DFT results

- Ti2Ge (I4/mmm): r2SCAN density of states within about 0.2 eV of the Fermi energy 0.943 states/eV per atom, direction-averaged Drude plasma frequency 3.805 eV, Drude plasma frequency for light polarized in the basal plane 4.043 eV, c-axis unscreened plasma energy 3.278 eV, (ρλ)_avg over directions 10.39 10⁻¹⁶ Ω m², resistivity–mean free path product in the basal plane 9.313 10⁻¹⁶ Ω m²
- SnTiCa2PN3 (Pm), +1.2% equibiaxial strain in (001): r2SCAN volume per atom 15.2 Å³/atom
- ordered Ti2In2.5Al0.5 (P4/m): r2SCAN formation energy -0.23 eV atom⁻¹
- TiSiO4 (I-4m2): MACE-MPA-0 (machine-learned potential) (remark: without LO-TO splitting) highest optical phonon frequency at Γ 776 cm⁻¹
- Nb2Fe3Zn (R-3m): r2SCAN EFG V_zz (Zn) -2.16 ×10²¹ V/m², EFG asymmetry (Zn) 0.00, absolute value of eQV_zz/h at the zinc nucleus 6.37 MHz, highest ν_NQR(Zn) 1.91 MHz
- Zn5Au4Cu2 (P2/m): r2SCAN imaginary part of the dielectric constant due to interband transitions at 0.5 eV 79, imaginary part of the dielectric constant due to interband transitions at 0.75 eV 41, imaginary part of the dielectric constant due to interband transitions at 1 eV 26, imaginary part of the dielectric constant due to interband transitions at 1.25 eV 17, imaginary part of the dielectric constant due to interband transitions at 1.5 eV 15, imaginary part of the dielectric constant due to interband transitions at 2 eV 17
- Y2Au3Al4Si2 (Cmmm): r2SCAN product of resistivity and electron mean free path along the least favourable axis 35.6 ×10⁻¹⁶ Ω m²
- Al2Cu8Ge (C2/m): r2SCAN imaginary part of the dielectric constant due to interband transitions at 0.5 eV 95, imaginary part of the dielectric constant due to interband transitions at 0.75 eV 40, imaginary part of the dielectric constant due to interband transitions at 1 eV 24, imaginary part of the dielectric constant due to interband transitions at 1.25 eV 18, imaginary part of the dielectric constant due to interband transitions at 1.5 eV 13, imaginary part of the dielectric constant due to interband transitions at 2 eV 12
- Ir2Si(100)/orthorhombic perovskite BaTiO3(100) junction: r2SCAN+rVV10 (remark: this method failed a lab check: work of separation) work of separation 2.14 J/m^2
- InGeF5 (Immm): r2SCAN (remark: elastically unstable) elastic stiffness C11 187 GPa, elastic stiffness C12 39.2 GPa, elastic stiffness C13 17.7 GPa, elastic stiffness C22 99.4 GPa, elastic stiffness C23 17.1 GPa, elastic stiffness C33 251 GPa
- Ni5YbSi3 (Pnma): r2SCAN NN Ni–Si separation 2.24 Å, NN Yb–Si separation 2.87 Å
- CsAu2F7 (C2/c), (001) surface, 6.3 Å film: HISS+SOC computed band gap 5.24 eV
- Sn6V6Hf (P6/mmm): r2SCAN formation energy -0.20 eV atom⁻¹
- Rb2ZnSi2O6 (C2221): r2SCAN with spin–orbit coupling valence-band spin splitting Δ_v 0.00 meV, magnitude of the conduction-band spin splitting 0.00 meV
- TiYN2 (R-3m): r2SCAN hyperbolic window width 0.00 eV, ⟨ε_2^inter⟩ (800–2500 nm) 8.5
- Cu4P3O12 (C2/c): HSE06 computed spin-resolved band gap (one channel) 4.16 eV
- DyVO4 (dysprosium orthovanadate) (I4_1/amd): r2SCAN absolute value of eQV_zz/h at the oxygen nucleus 1.20 MHz, highest ν_NQR(O) 0.332 MHz
- BP(001) with a RuB2 overlayer: r2SCAN specific interfacial energy 2.00 J/m^2
- BOS (P1): r2SCAN+rVV10 splitting of the top two valence bands 2.86 eV
- Al0.3Mg0.28Si0.27Zr0.15O0.63N0.63 glass: r2SCAN+rVV10 (remark: a learned potential made the glass) material density 3.41 g/cc
- Co4IrS8 (C2/m): r2SCAN bulk/shear modulus ratio 1.58, v_l 5.71 km/s, transverse acoustic velocity 3.34 km/s, Debye velocity 3.71 km/s, Debye temperature 443 K, minimum lattice thermal conductivity κ_min 1.1 W/m-K
- AlGaAgNaO4 (P3m1): HSE06 computed band gap 3.25 eV
- ordered Sr0.5Ca0.5Se (P4/nmm), Mn_Ca: r2SCAN+rVV10 with HSE06 band edges (0/+1) thermodynamic transition level above the valence band edge 0.31 eV, (0/+1) thermodynamic transition level below the conduction band edge 2.69 eV
- Mo4Y2O15 (P2_1/c), Mo_i: r2SCAN with HSE06 band edges zero-phonon line for electron capture in charge state +4 3.11 eV, lattice reorganization energy λ (e⁻ capture, initial q = +4) 0.65 eV, average vibrational quantum for electron capture by a centre of charge +4 82 meV, Huang–Rhys factor (lower bound) for electron capture in the +4 charge state 8.0, classical NMP barrier (e⁻ capture, initial charge state +4) 2.31 eV, PL band maximum ħω_max for radiative capture of a CBM electron in charge state +4 2.46 eV
- SnGa3La4 (Pmm2): r2SCAN formation energy -0.76 eV atom⁻¹
- Nb2MgO4 (Pnnm): HSE06 computed direct band gap 2.26 eV
- Bi3PtBa (Pmn2_1): r2SCAN+rVV10 400–700 nm absorption cross section per volume of a sphere in water in the small-particle limit 16 μm²/μm³, 700–1350 nm absorption cross section per volume of a sphere in water in the small-particle limit 6.0 μm²/μm³
- KZnBe3F9 (P-6c2), at 300 K: r2SCAN median mean free path of heat-carrying phonons 9.1 nm, median phonon group velocity (heat-carrying modes) 2.6 km/s, median phonon lifetime (heat-carrying modes) 3.3 ps
- YBi3Cr4O12 (Pm): r2SCAN+U and HSE06 (remark: signs depend on the cell's orientation) piezoelectric constant d11 -2.0 pC/N, piezoelectric constant d12 -0.7 pC/N, piezoelectric constant d13 3.4 pC/N, piezoelectric constant d15 -3.1 pC/N, piezoelectric constant d24 -4.7 pC/N, piezoelectric constant d26 8.7 pC/N
- VTaAm2O6 (P2_1/c): r2SCAN+U americium 6d occupation number per atom 1.0, Am 6d-band center vs. E_F (occupied states) -5.69 eV, americium 5f occupation number per atom 6.6, Am 5f-band center vs. E_F (occupied states) -0.66 eV, tantalum 5d occupation number per atom 2.4, Ta 5d-band center vs. E_F (occupied states) -6.59 eV
- Zn3(PO4)2 (P21/c): r2SCAN EFG V_zz (P) -1.13 ×10²¹ V/m², EFG asymmetry (P) 0.51
- Mg2ZnO3 (P-3m1): r2SCAN rate of change of the top mode's frequency with pressure 3.9 cm-1/GPa, Grüneisen constant of the highest-frequency vibration 1.07, lowest mode Grüneisen parameter γ_i, excluding modes below 50 cm-1 1.07, bulk modulus B 175 GPa